Computed values

| Crystal | Symmetry | System | Method | Remark | Result |
|---|---|---|---|---|---|
| Sn3Ge (tin germanide) | Pmc2_1 | - | DFT-r2SCAN | - | formation energy 0.0 eV per atom |
| Se3 Sr4 Te1 | P2/c | - | r²SCAN+rVV10 | - | electron density of states mass 0.91 m_e; effective density of conduction states at 300 K 2.2e+19 per cm³; distance to the next conduction band 0.00 eV; hole mass 0.82 m_e; hole density of states mass 0.91 m_e; effective density of valence states at 300 K 2.2e+19 per cm³ |
| Rb3AuHCl | P21/m | - | r²SCAN+rVV10 | - | energy above hull 59 meV/atom; cohesive energy 2.54 eV/atom; density 3.98 g/cm³; formation energy with spin-orbit coupling -0.859 eV/atom |
| Ge2 Pd8 Sb1 | C2/m | - | DFT-r2SCAN | - | formation energy -0.4 eV per atom |
| Ag2In2GeSe6 | Cc | - | r²SCAN with spin–orbit coupling | The undoped crystal's own electrons and holes change the coefficient by 10 μV/K or more up to 10¹⁹ per cm³ at 900 K, and the second set's often at heavier doping and lower temperature too. Those values, of which some even have their sign reversed, hang on the gap, and on giving electrons and holes the same relaxation time. r2SCAN usually makes a gap too narrow. HSE06 gives these bands a gap of 1.34 eV | undoped conductivity over relaxation time (best conducting, 600 K) 0.0021 ×10¹⁸ per Ω m s; undoped conductivity over relaxation time (best conducting, 900 K) 0.055 ×10¹⁸ per Ω m s; undoped conductivity over relaxation time (second, 600 K) 0.0018 ×10¹⁸ per Ω m s; undoped conductivity over relaxation time (second, 900 K) 0.048 ×10¹⁸ per Ω m s; undoped conductivity over relaxation time (third, 600 K) 0.0018 ×10¹⁸ per Ω m s; undoped conductivity over relaxation time (third, 900 K) 0.046 ×10¹⁸ per Ω m s |
| ferroelectric LN | - | Hf_Li | DD-RSH-CAM | - | transition level above valence band (+3/+2) 4.77 eV; transition level below conduction band (+3/+2) 1.44 eV |
| Pnma GdGaO3(100)/Fm-3m Na2Te(110) heterojunction | - | - | r²SCAN+rVV10 with HSE06 band edges | 4f levels left out | valence offset (film less substrate) -2.35 eV; conduction offset (film less substrate) 0.76 eV |
| Sr2Pt4In3Sb (strontium platinum indium antimonide) | P-4m2 | - | DFT-r2SCAN | - | formation energy -0.8 eV per atom |
| C12H4F6 | C2/c | - | r²SCAN+rVV10 | - | rms displacement along one axis at 298 K (C) 0.148 Å; rms displacement along one axis at 298 K (H) 0.215 Å; rms displacement along one axis at 298 K (F) 0.180 Å |
| In2USnTe4 | P2/m | - | r²SCAN+rVV10 | - | band centre from the Fermi level (filled shells, Te 5p) -2.76 eV |
| TaRuPd4 | F-43m | - | DFT (LDA) | - | magnetic moment 0.1 μB per atom |
| Ca2 F2 Te1 | P-3m1 | (11-20)-plane biaxial strain: -1.5% | DFT-r2SCAN | - | energy relative to the unstrained cell 3.125 meV/atom; mean in-plane stress, positive in tension -1.623 GPa |